Calculated properties

Compound  Space group  System  Theory  Remark  Result
Fr2Ga2Sb2O  C2/m  -  DFT-HSE06  -  computed bandgap 0.81 eV
KLi4AlO4  P2_1/c  -  DFT-r2SCAN  -  shear modulus 42.4 GPa; E 105 GPa; Poisson ratio 0.24; ρ 2.40 g cm⁻³; bulk modulus of elasticity 65.5 GPa; universal anisotropic index 0.76
LaAuBi2  I4/mmm  -  r²SCAN+rVV10  -  shear modulus 22.7 GPa; E 61.3 GPa; Poisson ratio 0.35; ρ 11.3 g cm⁻³; bulk modulus of elasticity 66.3 GPa; universal anisotropic index 0.81
Pd2NbAl  P4/mmm  -  DFT-r2SCAN  -  mean force-constant self-term for Pd 130 N/m; mean force-constant self-term for Nb 140 N/m; mean force-constant self-term for Al 138 N/m
Mn3(PO4)2  P2_1/c  -  r²SCAN+U  -  shear modulus 38 GPa; E 99 GPa
HfCo2Pd  P4/mmm  -  DFT-r2SCAN  -  Bader partial charge averaged over Hf sites 1.62 e; Bader partial charge averaged over Co sites -0.31 e; Bader partial charge averaged over Pd sites -1.00 e
double perovskite MgLa2GeO6  -  15 GPa  evGW0@r²SCAN  -  computed bandgap 7.19 eV
a-Co4B  -  -  DFT-r2SCAN  a learned potential made the glass  mass density 8.38 g cm⁻³